- MnIr2Ga (Fm-3m): DFT-r2SCAN unit cell volume 221.0 Å³, number of atoms in the cell 16